{"compound": "Ag3SnP7", "space_group": "P21/m", "method": "r2SCAN", "isochoric heat capacity (50 K) [J/(mol K)]": 72, "isochoric heat capacity (100 K) [J/(mol K)]": 138, "isochoric heat capacity (200 K) [J/(mol K)]": 211, "isochoric heat capacity (298 K) [J/(mol K)]": 241, "isochoric heat capacity (600 K) [J/(mol K)]": 265, "isochoric heat capacity (1000 K) [J/(mol K)]": 271}
{"compound": "Ce3Pt3In2Sn", "space_group": "Amm2", "method": "r2SCAN", "energy above hull [meV/atom]": 0.0, "cohesive energy [eV/atom]": 5.20, "states at Fermi level [per eV per atom]": 1.26, "unenhanced Sommerfeld coefficient [mJ/(mol K²)]": 26.73, "density [g/cm³]": 10.81, "formation energy with spin-orbit coupling [eV/atom]": -1.074}
{"compound": "BaPt(BO3)2", "space_group": "R-3", "method": "r2SCAN", "vibrational entropy (50 K) [J/(mol K)]": 15, "vibrational entropy (100 K) [J/(mol K)]": 49, "vibrational entropy (200 K) [J/(mol K)]": 114, "vibrational entropy (298 K) [J/(mol K)]": 170, "vibrational entropy (600 K) [J/(mol K)]": 301, "vibrational entropy (1000 K) [J/(mol K)]": 415}
{"compound": "Os4Te3Se5", "space_group": "R3", "system": "element: Te", "method": "r2SCAN+rVV10, harmonic, at constant volume", "harmonic heat capacity at 298 K by r2SCAN [J/(mol K)]": 280}
{"compound": "TaIrB3", "space_group": "Cmcm", "method": "r2SCAN", "energy above hull [meV/atom]": 91, "cohesive energy [eV/atom]": 7.21, "states at Fermi level [per eV per atom]": 0.24, "unenhanced Sommerfeld coefficient [mJ/(mol K²)]": 2.75, "density [g/cm³]": 14.13, "formation energy with spin-orbit coupling [eV/atom]": -0.465}
{"compound": "Nb4SiB", "space_group": "P4/mcc", "method": "r2SCAN", "energy above hull [meV/atom]": 42, "cohesive energy [eV/atom]": 6.70, "states at Fermi level [per eV per atom]": 0.44, "unenhanced Sommerfeld coefficient [mJ/(mol K²)]": 6.30, "density [g/cm³]": 7.58}
{"compound": "Ca5In4Ge", "space_group": "P4/mmm", "method": "r2SCAN", "energy above hull [meV/atom]": 61, "cohesive energy [eV/atom]": 2.96, "states at Fermi level [per eV per atom]": 0.42, "unenhanced Sommerfeld coefficient [mJ/(mol K²)]": 10.0, "density [g/cm³]": 4.45}
{"compound": "Sr6TiO8", "space_group": "Fm-3m", "method": "r2SCAN", "isochoric heat capacity (50 K) [J/(mol K)]": 60, "isochoric heat capacity (100 K) [J/(mol K)]": 158, "isochoric heat capacity (200 K) [J/(mol K)]": 274, "isochoric heat capacity (298 K) [J/(mol K)]": 321, "isochoric heat capacity (600 K) [J/(mol K)]": 360, "isochoric heat capacity (1000 K) [J/(mol K)]": 369}
{"compound": "Gd4Zn5Ge6", "space_group": "Cmc21", "method": "r2SCAN", "energy above hull [meV/atom]": 0.0, "cohesive energy [eV/atom]": 3.73, "states at Fermi level [per eV per atom]": 0.08, "unenhanced Sommerfeld coefficient [mJ/(mol K²)]": 2.9, "density [g/cm³]": 7.62}
{"compound": "rock salt TiN", "space_group": "Fm-3m", "method": "LDA", "mean linear thermal expansion coefficient at 300 K [10⁻⁶/K]": 6.065, "mean Grüneisen parameter at 300 K": 1.759, "heat capacity at constant pressure at 300 K [J/(mol K)]": 36.54, "entropy at 298.15 K [J/(mol K)]": 28.22, "experiment": "linear thermal expansion coefficient 9.5 10⁻⁶/K (298 to 573 K), heat capacity 36.8 J/(mol K) (cubic), standard entropy 30.11 J/(mol K) (rock-salt, 298 K)"}
{"compound": "La3MnPd12", "space_group": "P4/mmm", "method": "r2SCAN", "energy above hull [meV/atom]": 24, "cohesive energy [eV/atom]": 4.70, "states at Fermi level [per eV per atom]": 0.43, "unenhanced Sommerfeld coefficient [mJ/(mol K²)]": 16.2, "density [g/cm³]": 10.28}
{"compound": "melt-quenched amorphous Si-La-Ti-O (cation ratio Si:La:Ti = 50:33:17)", "method": "r2SCAN+rVV10", "remark": "a learned potential made the glass", "vibrational entropy at 300 K [k_B per atom]": 2.20, "zero-point energy [meV/atom]": 83.2}
{"compound": "Ba3Sr2InAl5", "space_group": "P-6m2", "method": "r2SCAN", "energy above hull [meV/atom]": 8, "cohesive energy [eV/atom]": 3.08, "states at Fermi level [per eV per atom]": 0.52, "unenhanced Sommerfeld coefficient [mJ/(mol K²)]": 13.5, "density [g/cm³]": 4.01}
{"compound": "RhSF", "space_group": "P3m1", "method": "r2SCAN+rVV10", "isochoric heat capacity (50 K) [J/(mol K)]": 9.6, "isochoric heat capacity (100 K) [J/(mol K)]": 28.2, "isochoric heat capacity (200 K) [J/(mol K)]": 53.7, "isochoric heat capacity (298 K) [J/(mol K)]": 63.6, "isochoric heat capacity (600 K) [J/(mol K)]": 71.7, "isochoric heat capacity (1000 K) [J/(mol K)]": 73.8}
{"compound": "LaNiBi2", "space_group": "P4/nmm", "system": "using the LaNiSb2 cell parameters", "method": "PBEsol+DMFT", "electronic heat capacity coefficient γ [mJ/(mol K²)]": 7.116}
{"compound": "Sc4PdZn3", "space_group": "P4/mmm", "method": "r2SCAN", "energy above hull [meV/atom]": 0.0, "cohesive energy [eV/atom]": 3.61, "states at Fermi level [per eV per atom]": 0.70, "unenhanced Sommerfeld coefficient [mJ/(mol K²)]": 13.20, "density [g/cm³]": 5.47}
{"compound": "Y5PS5", "space_group": "C2/m", "method": "r2SCAN", "energy above hull [meV/atom]": 0.0, "cohesive energy [eV/atom]": 5.83, "states at Fermi level [per eV per atom]": 0.27, "unenhanced Sommerfeld coefficient [mJ/(mol K²)]": 6.9, "density [g/cm³]": 4.11}
{"compound": "CuGaAl6", "space_group": "P4/mmm", "method": "r2SCAN", "energy above hull [meV/atom]": 86, "cohesive energy [eV/atom]": 3.53, "states at Fermi level [per eV per atom]": 0.37, "unenhanced Sommerfeld coefficient [mJ/(mol K²)]": 7.04, "density [g/cm³]": 3.99}
{"compound": "Cs2S2O6", "space_group": "P63mc", "method": "r2SCAN", "isochoric heat capacity (50 K) [J/(mol K)]": 78, "isochoric heat capacity (100 K) [J/(mol K)]": 115, "isochoric heat capacity (200 K) [J/(mol K)]": 153, "isochoric heat capacity (298 K) [J/(mol K)]": 178, "isochoric heat capacity (600 K) [J/(mol K)]": 218, "isochoric heat capacity (1000 K) [J/(mol K)]": 236}
{"compound": "RuV3S6", "space_group": "P-1", "method": "r2SCAN", "energy above hull [meV/atom]": 87, "cohesive energy [eV/atom]": 4.84, "states at Fermi level [per eV per atom]": 0.30, "unenhanced Sommerfeld coefficient [mJ/(mol K²)]": 7.1, "density [g/cm³]": 4.51}
{"compound": "CoCrO4", "space_group": "Cmcm", "method": "r2SCAN+U", "isochoric heat capacity (50 K) [J/(mol K)]": 14.4, "isochoric heat capacity (100 K) [J/(mol K)]": 45.6, "isochoric heat capacity (200 K) [J/(mol K)]": 87.0, "isochoric heat capacity (298 K) [J/(mol K)]": 108.6, "isochoric heat capacity (600 K) [J/(mol K)]": 135.0, "isochoric heat capacity (1000 K) [J/(mol K)]": 144.0}
{"compound": "MgZrRhPd", "space_group": "F-43m", "method": "r2SCAN", "energy above hull [meV/atom]": 51, "cohesive energy [eV/atom]": 4.98, "states at Fermi level [per eV per atom]": 0.55, "unenhanced Sommerfeld coefficient [mJ/(mol K²)]": 5.16, "density [g/cm³]": 8.06}
{"compound": "Hg3BeS4", "space_group": "I-42m", "method": "r2SCAN+rVV10, harmonic, at constant volume", "harmonic heat capacity at 298 K by r2SCAN [J/(mol K)]": 178.4}
{"compound": "2H-VTe2", "method": "PBEsol+DMFT", "electronic heat capacity coefficient γ [mJ/(mol K²)]": 22.095}